First-principles data

r2SCAN gives orthorhombic copper scandium hafnium sulfide CuScHfS₄ (Imma) a conduction-band effective mass along b of 0.19 m0, a m_e*[001] of 0.23 m0 and an effective electron mass in the a direction of 0.27 m0.
r2SCAN gives the 193Ir Mössbauer spectrum of La3IrPt2Ga3 (P-62m) an isomer shift at Ir nuclei with respect to a metallic Ir absorber of 0.62 mm/s.